Formula	Space group	Theory	Result
Ni2InAlO5	P-1	r2SCAN+U	cell volume (Z = 4) 382.7 Å³
HfOsSi	P-62m	r2SCAN meta-GGA	cell volume 140.4 Å³; number of atoms in the cell 9
Cs4NiGe2O7	P-1, No. 2	PBE+U	cell volume (14 atoms) 324.1 Å³
Ti2N2O	I4/mmm, No. 139	WC	cell volume (10 atoms) 140.2 Å³; volume per atom 14.02 Å³
ordered In0.2Ga0.2Al0.6N	Imm2, No. 44	BEEF-vdW	cell volume (20 atoms) 238.0 Å³
hafnium tin telluride (HfSnTe4)	Cmc21, No. 36	r2SCAN+rVV10	cell volume (24 atoms) 763.6 Å³
Ca2Mg5Si8O22(OH)2	C2/m, No. 12	r2SCAN+rVV10	cell volume 894.6 Å³; number of atoms in the cell 82; volume per atom 10.91 Å³
barium palladium arsenide (BaPd2As2)	I4/mmm, No. 139	r2SCAN meta-GGA	cell volume (20 atoms) 424.6 Å³
NiAs-type titanium arsenide	-	PET-OMat-S (machine-learned potential)	cell volume (Z = 2) 71.03 Å³
cadmium metatantalate	Cmc21, No. 36	r2SCAN meta-GGA	cell volume (Z = 4) 448.2 Å³; volume per atom 12.45 Å³
nickeline (NiAs)	P63/mmc	PET-OMat-S (machine-learned potential)	cell volume (Z = 2) 57.48 Å³
In3GaAl2PN5	Cm, No. 8	DFT (PBEsol)	cell volume 341.4 Å³; number of formula units Z 2
Ta6Ru6AsTe23	Cm, No. 8	r2SCAN meta-GGA	cell volume (Z = 2) 1961 Å³
MgIn2SiO6	R-3, No. 148	MACE-MPA-0 (machine-learned potential)	cell volume (hexagonal axes) 318.0 Å³; number of formula units Z 3
Sr-Au-Bi compound Sr5Au2Bi5	C2/m, No. 12	r2SCAN+rVV10	cell volume 783.4 Å³; number of atoms in the cell 24
cadmium zinc sulfide (Cd3Zn2S5)	I-4m2, No. 119	Stillinger-Weber (force field)	cell volume 453.1 Å³; number of formula units Z 2
Cd4SO3	Pm-3m, No. 221	DFT-LDA	cell volume 112.0 Å³; number of atoms in the cell 8; volume per atom 13.99 Å³
TlAgTe2	I-4m2	DFT (PBE)	cell volume 242.2 Å³; number of formula units Z 2
Y-Ga compound YGa2	C2/m, No. 12	r2SCAN meta-GGA	cell volume (Z = 4) 257.1 Å³; volume per atom 21.42 Å³
potassium yttrium niobium oxide (K3YNb2O8)	P-3m1, No. 164	r2SCAN meta-GGA	cell volume (Z = 1) 245.1 Å³; volume per atom 17.51 Å³
MgZr2N	R-3m	DFT (PBEsol)	cell volume (hexagonal axes, Z = 3) 211.6 Å³
germanium disulfide	P42/nmc, No. 137	rev-vdW-DF2	cell volume (6 atoms) 133.1 Å³
Rb-Pd compound Rb4Pd	P63/m, No. 176	r2SCAN+rVV10	cell volume 651.7 Å³; number of atoms in the cell 10
cesium tantalum tungsten nitride (CsTaW2N6)	I41/amd, No. 141	r2SCAN meta-GGA	cell volume 968.8 Å³; number of formula units Z 4; volume per atom 24.22 Å³
La-Ni-Cu-Ga compound LaNiCuGa	R3m, No. 160	DFT (PBEsol)	cell volume (hexagonal axes, 12 atoms) 220.0 Å³
cadmium scandium tin oxide (CdSc2SnO6)	P-6m2, No. 187	DFT-LDA	cell volume 126.4 Å³; number of atoms in the cell 10
Pd2AsTe3	P-3m1, No. 164	rev-vdW-DF2	cell volume (12 atoms) 290.6 Å³; volume per atom 24.21 Å³
Fe3B4	Immm	r2SCAN meta-GGA	cell volume 108.4 Å³; number of atoms in the cell 14
C16H17NO3	P-1	r2SCAN+rVV10	cell volume (Z = 2) 637.9 Å³; volume per atom 8.620 Å³
ceria	P42/mnm, No. 136	PET-OMat-S (machine-learned potential)	cell volume (6 atoms) 96.35 Å³
Mg-Y-Au compound MgY2Au	P4/mmm, No. 123	r2SCAN+D3(BJ)-ATM	cell volume 98.82 Å³; number of atoms in the cell 4; volume per atom 24.71 Å³
PdTl2	I4/mcm	DFT (PBEsol)	cell volume 260.2 Å³; number of atoms in the cell 12